Compound & Space group & Method & Bulk modulus (Reuss bound) at 300 K calculated with r²SCAN [GPa] \\
\hline
ZnCo2O4 & R3m & r2SCAN, Reuss's bound at 300 K & 202.3 \\